Calculated properties

Eliashberg theory (on r²SCAN's linear response, with PBEsol's spin-orbit correction) run on rock-salt hafnium mononitride, spin-orbit: if heavy finished: isotropic Eliashberg T_c = 13.3 K, anisotropic Eliashberg T_c (r2SCAN, with any spin-orbit correction) = 14.0 K, electron-phonon mass enhancement parameter λ = 0.97, r2SCAN logarithmically averaged phonon energy ħω_log, with the spin-orbit coupling correction if any = 22.2 meV, Sommerfeld coefficient γ (r2SCAN, SOC-corrected where applicable) = 2.75 mJ/(mol K²), defect-free London length λ_L calculated with r2SCAN, including the spin-orbit correction if any = 30 nm [lab value: superconducting temperature = 6.6 K (cubic, powder), Sommerfeld coefficient = 2.72 mJ/(mol K²) (B1, low-temperature specific heat)]